formula  symmetry  functional  result
GaAlAs₂  F4̄3m  DFT (PBEsol)  cell volume V 1460 Å³; number of formula units Z 16; volume per atom 22.81 Å³
Sn₂Au  R3̄m  r2SCAN meta-GGA  volume of the unit cell (hexagonal axes, 9 atoms) 227.7 Å³
Ba2GeSe4  P21/m  DFT (PBEsol)  cell volume V (Z = 2) 418.7 Å³; volume per atom 29.91 Å³
rhombohedral perovskite GaLaO₃  -  DFT (PBEsol)  volume of the conventional unit cell (hexagonal axes) 351.1 Å³; number of formula units Z 6
NdSBr  P4/nmm  DFT (PBEsol)  unit cell volume (6 atoms) 141.7 Å³; volume per atom 23.61 Å³
AlBe₂PN₄  I4̄  r2SCAN meta-GGA  unit cell volume (Z = 2) 134.6 Å³
Ti3PtSi4  Pm  DFT (PBEsol)  unit-cell volume 115.8 Å³; number of atoms in the cell 8
CuAgBaAs₂  I4̄m2  r2SCAN+SOC  volume of the unit cell 219.7 Å³; number of atoms in the cell 10
TiPtBiO₆  P312  r2SCAN+rVV10  cell volume 110.2 Å³; number of atoms in the cell 9
Zn₃Pt₂Na  P6/mmm  DFT (PBE)  conventional cell volume (Z = 1) 106.8 Å³
Al₄Au₃PtY₂  P4̄m2  r2SCAN meta-GGA  unit cell volume 191.6 Å³; number of atoms in the cell 10; volume per atom 19.16 Å³
ZrHfO₄  Pc  PET-OMat-S+D3(BJ) (machine-learned potential)  unit cell volume 139.2 Å³; number of atoms in the cell 12
Cl  I4/m  r2SCAN+D3(BJ)  unit cell volume 481.7 Å³; number of atoms in the cell 16; volume per atom 30.11 Å³
Y3PdAl3Si2  P-62m  HSEsol  volume of the conventional unit cell (Z = 1) 169.9 Å³
Zr2FeCu3  R-3m  EAM (force field)  unit cell volume (hexagonal axes, Z = 3) 251.4 Å³; volume per atom 13.97 Å³
La₂MgSc  Pmm2  PET-OMat-S (machine-learned potential)  conventional cell volume (4 atoms) 119.7 Å³